DFT results

r2SCAN shifted to the HSE06 gap gives KPu(SO4)2 (space group P-1) a n(589 nm) at 22° from the b axis of 1.65, a n(589 nm) at 37° from the a axis of 1.68 and a principal index of refraction at λ = 589 nm with vibration direction 38° from c of 1.69.

r2SCAN shifted to the HSE06 gap predicts that LiSn₂F₅ (space group Cc) has an index of refraction at 589 nm almost perpendicular to the ab-plane of 1.81, a n(589 nm) at 5° from the a axis of 1.88 and a b-axis refractive index at 589 nm of 1.90.

r2SCAN+rVV10 shifted to the HSE06 gap predicts that Ca3HgCl8 (space group R-3m) has a n⊥c (λ = 589 nm) of 1.81 and an index of refraction along c at a wavelength of 589 nm of 1.76.

r2SCAN+rVV10 shifted to the HSE06 gap gives CaMgGeCl₆ (space group P4₂nm) a n⊥c (λ = 589 nm) of 1.93 and an index of refraction along c at a wavelength of 589 nm of 1.96.